Calculated properties

crystal  symmetry  system  functional  remark  result
LaNi<sub>2</sub>B<sub>2</sub>  No. 15  -  r²SCAN  -  unscreened plasma energy of free electrons 3.05 eV; least unscreened plasma energy over polarisations 2.77 eV; lowest plasmon 14.86 eV; sunlight absorbed by an opaque piece 46 %; daylight through a 10 nm film 26 %; width of hyperbolic range 0.00 eV
BiTeS  No. 12  (001) biaxial strain, ε = -1%  PET-OMAD-S (machine-learned potential)  -  volume 29.2 Å³/atom
HfTiRh<sub>4</sub>Zn<sub>2</sub>  No. 123  -  r²SCAN  -  states at the Fermi level 0.14 per eV per atom
La<sub>2</sub>Mg<sub>6</sub>Zn<sub>3</sub>  No. 189  -  r²SCAN  -  width of hyperbolic range 0.00 eV; mean interband ε2 from 800 to 2500 nm 52
CuInTeS  Cc  at 300 K  r²SCAN+rVV10  -  lattice thermal conductivity within one 100 nm grain (a) 2.7 W/(m K); lattice thermal conductivity within one 100 nm grain (b) 2.6 W/(m K); lattice thermal conductivity within one 100 nm grain (c) 2.7 W/(m K)
CoU<sub>2</sub>F<sub>10</sub>·8H<sub>2</sub>O  No. 14  -  r²SCAN+U+rVV10 shifted to the HSE06 gap  -  refractive index at long wavelengths 1.53; electronic permittivity 2.33; refractive index at 589 nm 1.54; birefringence at long wavelengths 0.014; birefringence at 589 nm 0.015; Abbe number 66
ordered MgSe<sub>0.6</sub>S<sub>0.4</sub>  No. 36  -  r²SCAN+rVV10  -  formation energy -1.53 eV/atom
In3Al3P5Bi  Cm  -  PBEsol+D3  -  computed band gap 0.40 eV
Cd<sub>2</sub>Zn<sub>4</sub>S<sub>3</sub>Se<sub>3</sub>  No. 156  -  GGA-PBEsol  -  lowest optical phonon at the zone centre (negative if imaginary) 27.27 cm⁻¹
K<sub>3</sub>Ac<sub>2</sub>PuSe<sub>6</sub>  No. 12  -  r²SCAN+rVV10  -  electron density of states mass 12 m_e; effective density of conduction states at 300 K 9.9e+20 per cm³; distance to the next conduction band of its spin 0.00 eV; distance to the conduction bottom of the other spin 0.83 eV; hole density of states mass 14 m_e; effective density of valence states at 300 K 1.3e+21 per cm³
Ca<sub>4</sub>PdGa  No. 15  -  r²SCAN  -  mean Bader basin volume (Ca) 19.1 Å³; mean Bader basin volume (Pd) 43.1 Å³; mean Bader basin volume (Ga) 60.2 Å³
CuCdCl<sub>4</sub>·4H<sub>2</sub>O  No. 2  -  HSE06  -  sizes of the largest moments within atomic spheres (Cu) 0.73 μB
Nb<sub>6</sub>FePt  No. 200  -  r²SCAN+rVV10  -  volume 16.9 Å³/atom
P63/mmc K3Sb(10-10) on Fm-3m RbH(110), fit 3  -  -  r²SCAN+rVV10  -  work of separation 0.297 J/m²; shortest distance across 2.66 Å; interface dipole 0.481 eV
Ba<sub>2</sub>ScPt<sub>7</sub>As<sub>3</sub>  No. 119  -  r²SCAN  -  absorption of a small sphere in water (400 to 700 nm) 17 μm²/μm³; absorption of a small sphere in water (700 to 1350 nm) 5.0 μm²/μm³
CaBi<sub>2</sub>O<sub>5</sub>  No. 63  -  r²SCAN  -  colour CIELAB (L*) 41; colour CIELAB (a*) 5; colour CIELAB (b*) -4; colour CIELAB (C*) 7
PtCuAg2  Pmm2  -  r²SCAN  -  electrons per atom (filled shells, Pt 5d) 9.3; band centre from the Fermi level (filled shells, Pt 5d) -2.59 eV; electrons per atom (filled shells, Cu 3d) 9.8; band centre from the Fermi level (filled shells, Cu 3d) -2.25 eV; electrons per atom (filled shells, Ag 4d) 9.8; band centre from the Fermi level (filled shells, Ag 4d) -4.68 eV
barium calcium tungsten oxide (Ba<sub>2</sub>CaWO<sub>6</sub>)  No. 87  at a temperature of 300 K  r²SCAN  -  lattice thermal conductivity (a) 1.5 W/(m K); lattice thermal conductivity (b) 1.5 W/(m K); lattice thermal conductivity (c) 1.5 W/(m K)
BaIrGa<sub>4</sub>  No. 51  -  r²SCAN  -  shear modulus 32.6 GPa; Young's modulus 83.2 GPa; Poisson ratio 0.28; density 7.93 g/cm³; hydrostatic bulk modulus 60.5 GPa; universal anisotropy index 0.76
Mn<sub>2</sub>AlSi  No. 123  (110) facet, 6.1 Å slab  PET-OMat-S (machine-learned potential)  -  surface energy 1.61 J/m2
β-Si3N4  P63/m  Mg on Si's site next to Ti on Si's site  r²SCAN  the host may rearrange around Mg_Si–Ti_Si(+1)  transition level above valence band (+1/0) -0.17 eV
KV(HPO<sub>3</sub>)<sub>2</sub>  No. 36  -  r²SCAN+U  -  mean on site force constant (K) 29 N/m; mean on site force constant (V) 329 N/m; mean on site force constant (H) 165 N/m; mean on site force constant (P) 960 N/m; mean on site force constant (O) 334 N/m
Rh2InSi  Pmmn  -  r²SCAN  -  formation energy -0.69 eV/atom
LiCaPuO5  C2/c  -  r²SCAN+U  -  mean Bader basin volume (Li) 3.0 Å³; mean Bader basin volume (Ca) 13.3 Å³; mean Bader basin volume (Pu) 13.0 Å³; mean Bader basin volume (O) 16.2 Å³